crystal, space group, method, result, experimental value
15R-Al4N4O2Si, -, DFT-r2SCAN, density 3.53 g/cm³; energy above competing phases 139 meV/atom; cohesive energy 5.91 eV/atom, Al4N4O2Si (15R): density 3.39 g/cm³ (calculated from lattice parameters)
Al3CoTi, P3m1, PET-OMat-S (machine-learned potential), volume 16 Å³ per atom, -